{"formula": "orthorhombic CsErZnTe₃", "sg": "Cmcm", "case": "at 300 K", "xc": "r2SCAN+rVV10", "lattice thermal conductivity [W/m-K]": 1.2, "monoisotopic lattice thermal conductivity [W/m-K]": 1.2, "lattice thermal conductivity of a polycrystal with 100 nm grains [W/m-K]": 0.95, "lattice thermal diffusivity αL [mm²/s]": 1.0, "isochoric heat capacity Cv [MJ/(m³ K)]": 1.16, "Cv-weighted anharmonic phonon linewidth as % of frequency": 2.1}
{"formula": "rhombohedral MgSnBr₆", "sg": "R3̄", "case": "+1.5% biaxial strain in the (0001) plane", "xc": "HSE06", "volume per atom [Å3/atom]": 30}